Zr3Pd3Al2Ga (Ama2)
functional: SevenNet-l3i5 (machine-learned potential)
remark: doubtful: it relaxed to a cell whose proportions differ from the given one's by over 8%
unit cell volume (Z = 4): 647.8 Å³
volume per atom: 17.99 Å³

CoAlF5 (Immm)
functional: r2SCAN+U
unit cell volume (14 atoms): 161.8 Å³

Rh<sub>5</sub>In<sub>4</sub>AgLi<sub>2</sub>F<sub>30</sub> (No. 147)
functional: r2SCAN
unit cell volume: 539.7 Å³
number of formula units Z: 1

LiMg6GaO8 (P4/mmm)
functional: PBE
unit cell volume: 152.1 Å³
number of atoms in the cell: 16

AlHf<sub>2</sub>ScC (No. 123)
functional: r2SCAN
unit cell volume: 88.35 Å³
number of atoms in the cell: 5

MgZn<sub>6</sub>S<sub>6</sub>Se (No. 160)
functional: HSE06
unit cell volume (hexagonal axes): 873.2 Å³
number of atoms in the cell: 42
volume per atom: 20.79 Å³

Heusler AlZrPd<sub>2</sub> (No. 225)
functional: r2SCAN+D3
unit cell volume (Z = 4): 260.8 Å³

VTl<sub>3</sub>Se<sub>4</sub> (No. 217)
functional: revTPSS
unit cell volume (16 atoms): 464.2 Å³